DFT (PBEsol) run on Pt2Ni3Ge4 (P3m1) finished: cell volume = 130.9 Å³, number of formula units Z = 1
PBE+D3(BJ) run on orthorhombic SnZrGe₂O₈ (Pmm2, No. 25) finished: unit-cell volume = 132.1 Å³, number of formula units Z = 1
SevenNet-0 (machine-learned potential) run on orthorhombic CdZnH₂F₂ (Cmmm, No. 65) (remark: doubtful: it relaxed to a cell whose proportions differ from the given one's by over 8%) finished: conventional cell volume = 146.6 Å³, number of atoms in the cell = 12
hybrid DFT (HSE06) run on LaRuIrB2 (I-4m2) finished: unit cell volume = 156.8 Å³, number of atoms in the cell = 10
DFT (r2SCAN) run on tetragonal LaRhAsF (P4/nmm, No. 129) finished: cell volume V (Z = 2) = 142.2 Å³
PET-MAD-S 1.6 (machine-learned potential) run on ZrCuIn5 (P4/mmm) finished: conventional cell volume = 152.4 Å³, number of formula units Z = 1
r²SCAN+D3(BJ) run on Pt4SeS5Te2 (P1) finished: unit-cell volume = 241.9 Å³, number of formula units Z = 1, volume per atom = 20.16 Å³
mBEEF run on rhombohedral LuSc₃O₆ (R3, No. 146) finished: cell volume V (hexagonal axes, Z = 3) = 371.4 Å³